According to HSE06 hybrid DFT, CuCdF4 (I4/mcm, tetragonal) has an optical permittivity ε_opt of 2.51, a n of 1.58, a birefringence Δn of 0.023, a reflectance in the transparent region below the gap of 0.051 and an electronic dipole polarizability of 5.83 Å³ per formula unit.

According to TM, Pb2NaCuS2F2 (P-4m2, tetragonal) (remark: doubtful: it includes the strain energy of another functional's geometry) has a formation enthalpy of -1.23 eV/atom.

According to r2SCAN meta-GGA, ordered Rb2ZnSn0.5Ge0.5 (Amm2, orthorhombic) has a formation enthalpy of -0.21 eV/atom.

At the r2SCAN meta-GGA level, Si4C3Ge (Pmm2) (at 6 GPa) shows a cell volume per atom of 11.9 Å³ per atom.

According to rVV10, carbon diselenide (Pa-3, cubic) (at a pressure of 0.5 GPa) has an average electron effective mass of 1.57 m₀.

At the r²SCAN+rVV10 level, Cs2PaNpSe4 (P2/m, monoclinic) shows a D(EF) with spin-orbit interaction of 0.45 per eV per atom.

At the r2SCAN meta-GGA level, ordered BaIn0.5Ga3.5 (P-4m2, tetragonal) shows a mean imaginary part of the interband dielectric function from 800 to 2500 nm of 30.

At the r²SCAN+rVV10 level, RbBiS2 (R-3m) shows a size of the Bi NMR quadrupolar coupling CQ of 28.9 MHz, a highest pure quadrupole resonance frequency of bismuth of 4.81 MHz, a zz component of the S electric-field-gradient tensor in its principal axis system of -1.28 ×10²¹ V/m², an asymmetry parameter of the electric field gradient at S of 0.00, a size of the S NMR quadrupolar coupling CQ of 2.15 MHz and a highest pure quadrupole resonance frequency of sulfur of 1.07 MHz.